Calculated properties

r2SCAN+rVV10 run on MgGeP2(001) on Nb2Se9(001) finished: work of separation W_sep = 1.13 J m⁻², closest atomic contact across the interface = 2.22 Å, interface dipole Δ = -0.32 eV
HSE06 hybrid DFT run on Li2TiV3O8 in R-3m finished: theoretical Eg (direct) = 0.65 eV